Q: What does r²SCAN give for EuCu2Ge2 (I4/mmm)?
A: The volume dependence of the magnetic moment, ∂ln m/∂ln V is 0.05 and the bulk modulus B is 89.2 GPa.

Task: estimate the r²SCAN+rVV10 with HSE06 band edges result for Nb at the Zr position in zirconium disulfide (ZrS₂) (No. 166).
Answer: ZPL energy for hole capture by the 0 charge state 1.03 eV, Franck–Condon shift for hole capture at charge 0 0.30 eV, mean phonon energy ħω for hole capture at q = 0 33 meV, lower bound on the HR factor for hole capture at charge 0 9.0, classical nonradiative hole-trapping barrier (defect charge 0 before capture) 0.45 eV and peak photon energy emitted if hole capture by the 0 charge state is radiative 0.73 eV

Task: estimate the r²SCAN with HSE06 band edges result for the interface between ScZn and ZnO(0001) (remark: this method failed its lab check).
Answer: n-type SBH 0.23 eV and p-type SBH 2.27 eV

Q: What does r²SCAN give for Zr₅Si₃Sb (No. 193)?
A: The Fermi-level DOS projected onto Zr 4d orbitals (per eV per Zr atom) is 0.49, the Fermi-level DOS projected onto Si 3p orbitals (per eV per Si atom) is 0.089, the Fermi-level DOS projected onto Sb 5s orbitals (per eV per Sb atom) is 0.010 and the Fermi-level DOS projected onto Sb 5p orbitals (per eV per Sb atom) is 0.15.

Q: What does HSE give for Si(111)/WSi₂(110) heterointerface with In atoms occupying Si sites (1.95·10¹⁴ at./cm²) (remark: the contact is strongly strained; an idealized interface; the same calculation in r2SCAN failed its lab check)?
A: The energy difference ΔE for Si-site substitution in bulk-like Si, measured from the main interface site is 1.10 eV, the energy change on moving the impurity from the main interface site to a substitutional site in the third atomic layer of Si is 0.83 eV, the energy for Si-site substitution in the second atomic layer of Si with respect to the main interfacial site is 0.00 eV and the energy for Si-site substitution in the WSi₂ interior with respect to the main interfacial site is 2.43 eV.

Q: What does r²SCAN+rVV10 shifted to the HSE06 gap give for monoclinic As2Se3 (P21/c)?
A: The static index of refraction (electronic only) is 3.04, the high-frequency relative permittivity is 9.26, the index of refraction n for 589 nm light is 3.54, the birefringence Δn at long wavelengths is 0.400, the birefringence (λ = 589 nm) is 0.509 and the direct absorption edge (α = 1 μm⁻¹) is 2.31 eV.
As measured, it has a refractive index of 2.966 (monoclinic, single crystal, at 632 nm, principal index n2, smaller of two listed). As measured, As2Se3 (phase not stated) has an electronic permittivity of 10.5 (along a, 300 K).

Task: estimate the r²SCAN + SOC result for holes in Hg4Se3S (Pmn21) (remark: The undoped crystal's own electrons and holes change the coefficient by 10 μV/K or more up to 10¹⁹ per cm³ at 300 K, up to 10²⁰ at 600 K and up to 10²⁰ at 900 K, and the second set's often at heavier doping and lower temperature too. Those values, of which some even have their sign reversed, hang on the gap, and on giving electrons and holes the same relaxation time. r2SCAN usually makes a gap too narrow. HSE06 gives these bands a gap of 0.01 eV).
Answer: 600 K Seebeck coefficient when doped to 1e+18 carriers per cubic centimeter -67 uV/K, 600 K Seebeck coefficient when doped to 1e+19 carriers per cubic centimeter -27 uV/K, 600 K Seebeck coefficient when doped to 1e+20 carriers per cubic centimeter 180 uV/K and 600 K Seebeck coefficient when doped to 1e+21 carriers per cubic centimeter 88 uV/K

Q: What does r²SCAN give for Sc₃HfSb₂C₂ (No. 156) (remark: doubtful)?
A: The basal-plane ρ_e-ph at 300 K is 47.72 μΩ cm, the phonon contribution to the c-axis resistivity at 300 K is 199.0 μΩ cm, the electron-phonon coupling parameter is 0.926 and the electronic MFP λ_e (T = 300 K) is 2.858 nm.

Q: What does r²SCAN give for Sm₂Tl (No. 59) (remark: 4f moments left out)?
A: The volume dependence of the magnetic moment, ∂ln m/∂ln V is 0.23 and the bulk modulus B is 52.7 GPa.

Task: estimate the r²SCAN result for YMnGe (No. 62).
Answer: imaginary part of the interband dielectric function at 3 eV 12 and imaginary part of the interband dielectric function at 5 eV 9.2

Task: estimate the r²SCAN result for La11Ni4Zn9 (Cmmm).
Answer: magnetic moment 0.02 μ_B/atom

Q: What does r²SCAN give for Ir2CuZn5 (I4/mmm)?
A: The incompressibility is 176 GPa.